DFT results

amorphous Sb55Ge10Te26Se9 was studied in r2SCAN+rVV10 (remark: a learned potential made the glass; this method failed its lab check; its conductivities tend to be low), where its kAF (T = 100 K) equals 0.145 W/m·K, its kAF (T = 150 K) equals 0.151 W/m·K, its kAF (T = 200 K) equals 0.153 W/m·K, its kAF (T = 250 K) equals 0.154 W/m·K, its kAF (T = 400 K) equals 0.155 W/m·K and its kAF (T = 500 K) equals 0.156 W/m·K.
Within r2SCAN+rVV10, glassy Te-Ga-Sb (15 at.% Ga and 13 at.% Sb, balance Te) (remark: a learned potential made the glass; this method failed its lab check; its conductivities tend to be low) is found to have a kAF (T = 100 K) of 0.133 W/m·K, a kAF (T = 150 K) of 0.138 W/m·K, a kAF (T = 200 K) of 0.140 W/m·K, a kAF (T = 250 K) of 0.141 W/m·K, a kAF (T = 400 K) of 0.142 W/m·K and a kAF (T = 500 K) of 0.142 W/m·K.
glassy indium zinc gallium tin oxide (Zn/(In+Zn+Ga+Sn) = 0.4, Ga/(In+Zn+Ga+Sn) = 0.1, Sn/(In+Zn+Ga+Sn) = 0.1) was studied in r2SCAN+rVV10 (remark: a learned potential made the glass; this method failed its lab check; its conductivities tend to be low), where its kAF (T = 100 K) equals 0.456 W/m·K, its kAF (T = 150 K) equals 0.594 W/m·K, its kAF (T = 200 K) equals 0.687 W/m·K, its kAF (T = 250 K) equals 0.750 W/m·K, its kAF (T = 400 K) equals 0.844 W/m·K and its kAF (T = 500 K) equals 0.872 W/m·K.
amorphous Hf78Ta22 oxide was studied in r2SCAN+rVV10 (remark: a learned potential made the glass; this method failed its lab check; its conductivities tend to be low), where its kAF (T = 100 K) equals 0.396 W/m·K, its kAF (T = 150 K) equals 0.545 W/m·K, its kAF (T = 200 K) equals 0.660 W/m·K, its kAF (T = 250 K) equals 0.746 W/m·K, its kAF (T = 400 K) equals 0.888 W/m·K and its kAF (T = 500 K) equals 0.933 W/m·K.
glassy SiCaON (31.1 at.% Si, 8.3 at.% Ca, 41.3 at.% O and 19.4 at.% N) was studied in r2SCAN+rVV10 (remark: a learned potential made the glass; this method failed its lab check; its conductivities tend to be low), where its kAF (T = 600 K) equals 1.15 W/m·K.
glassy silicon magnesium aluminum zirconium oxide (Mg/(Si+Mg+Al+Zr) = 0.22, Al/(Si+Mg+Al+Zr) = 0.17, Zr/(Si+Mg+Al+Zr) = 0.15) was studied in r2SCAN+rVV10 (remark: a learned potential made the glass; this method failed its lab check; its conductivities tend to be low), where its kAF (T = 100 K) equals 0.442 W/m·K, its kAF (T = 150 K) equals 0.630 W/m·K, its kAF (T = 200 K) equals 0.762 W/m·K, its kAF (T = 250 K) equals 0.856 W/m·K, its kAF (T = 400 K) equals 1.02 W/m·K and its kAF (T = 500 K) equals 1.07 W/m·K.
Within r2SCAN+rVV10, glassy hafnium lutetium oxide (Lu/(Hf+Lu) = 0.47) (remark: a learned potential made the glass; this method failed its lab check; its conductivities tend to be low) is found to have a kAF (T = 600 K) of 0.886 W/m·K.
glassy zirconium lanthanum oxide (La/(Zr+La) = 0.47) was studied in r2SCAN+rVV10 (remark: a learned potential made the glass; this method failed its lab check; its conductivities tend to be low), where its kAF (T = 100 K) equals 0.427 W/m·K, its kAF (T = 150 K) equals 0.578 W/m·K, its kAF (T = 200 K) equals 0.681 W/m·K, its kAF (T = 250 K) equals 0.751 W/m·K, its kAF (T = 400 K) equals 0.854 W/m·K and its kAF (T = 500 K) equals 0.884 W/m·K.
glassy S-Ge-In-Se (22 at.% Ge, 14 at.% In and 6 at.% Se, balance S) was studied in r2SCAN+rVV10 (remark: a learned potential made the glass; this method failed its lab check; its conductivities tend to be low), where its kAF (T = 100 K) equals 0.171 W/m·K, its kAF (T = 150 K) equals 0.192 W/m·K, its kAF (T = 200 K) equals 0.203 W/m·K, its kAF (T = 250 K) equals 0.209 W/m·K, its kAF (T = 400 K) equals 0.217 W/m·K and its kAF (T = 500 K) equals 0.219 W/m·K.
glassy aluminum magnesium silicon oxide (Mg/(Al+Mg+Si) = 0.33, Si/(Al+Mg+Si) = 0.1) was studied in r2SCAN+rVV10 (remark: a learned potential made the glass; this method failed its lab check; its conductivities tend to be low), where its kAF (T = 600 K) equals 1.67 W/m·K.
glassy titanium barium zirconium oxide (Ti0.85Ba0.1Zr0.05O1.9) was studied in r2SCAN+rVV10 (remark: a learned potential made the glass; this method failed its lab check; its conductivities tend to be low), where its kAF (T = 600 K) equals 1.25 W/m·K.
glassy zirconium tantalum hafnium oxide (Ta/(Zr+Ta+Hf) = 0.34, Hf/(Zr+Ta+Hf) = 0.23) was studied in r2SCAN+rVV10 (remark: a learned potential made the glass; this method failed its lab check; its conductivities tend to be low), where its kAF (T = 100 K) equals 0.402 W/m·K, its kAF (T = 150 K) equals 0.561 W/m·K, its kAF (T = 200 K) equals 0.680 W/m·K, its kAF (T = 250 K) equals 0.767 W/m·K, its kAF (T = 400 K) equals 0.912 W/m·K and its kAF (T = 500 K) equals 0.958 W/m·K.
amorphous Zr61Si29Y10 oxide was studied in r2SCAN+rVV10 (remark: a learned potential made the glass; this method failed its lab check; its conductivities tend to be low), where its kAF (T = 100 K) equals 0.431 W/m·K, its kAF (T = 150 K) equals 0.597 W/m·K, its kAF (T = 200 K) equals 0.713 W/m·K, its kAF (T = 250 K) equals 0.795 W/m·K, its kAF (T = 400 K) equals 0.928 W/m·K and its kAF (T = 500 K) equals 0.971 W/m·K.
amorphous Al76La16Ti8 oxide was studied in r2SCAN+rVV10 (remark: a learned potential made the glass; this method failed its lab check; its conductivities tend to be low), where its kAF (T = 100 K) equals 0.458 W/m·K, its kAF (T = 150 K) equals 0.708 W/m·K, its kAF (T = 200 K) equals 0.898 W/m·K, its kAF (T = 250 K) equals 1.04 W/m·K, its kAF (T = 400 K) equals 1.27 W/m·K and its kAF (T = 500 K) equals 1.35 W/m·K.
Within r2SCAN+rVV10, glassy ZTO (Zn:Sn = 52:48) (remark: a learned potential made the glass; this method failed its lab check; its conductivities tend to be low) is found to have a kAF (T = 100 K) of 0.463 W/m·K, a kAF (T = 150 K) of 0.607 W/m·K, a kAF (T = 200 K) of 0.705 W/m·K, a kAF (T = 250 K) of 0.773 W/m·K, a kAF (T = 400 K) of 0.877 W/m·K and a kAF (T = 500 K) of 0.908 W/m·K.
glassy SiC1.857 (density 2.462 g/cm³) was studied in r2SCAN+rVV10 (remark: a learned potential made the glass; this method failed its lab check; its conductivities tend to be low), where its kAF (T = 600 K) equals 1.22 W/m·K.
Within r2SCAN+rVV10, glassy Se-Sb-Ge (27 at.% Sb and 19 at.% Ge, balance Se) (remark: a learned potential made the glass; this method failed its lab check; its conductivities tend to be low) is found to have a kAF (T = 100 K) of 0.147 W/m·K, a kAF (T = 150 K) of 0.156 W/m·K, a kAF (T = 200 K) of 0.159 W/m·K, a kAF (T = 250 K) of 0.161 W/m·K, a kAF (T = 400 K) of 0.163 W/m·K and a kAF (T = 500 K) of 0.163 W/m·K.